Calculated properties

We ran RPBE on Fe2P-type Pt2Ge in P-62m, No. 189 (compare: structure) and found that its V0 (RPBE) is 16.16 Å³ per atom and its RPBE enthalpy of formation ΔHf at 0 K is -0.339 eV/atom.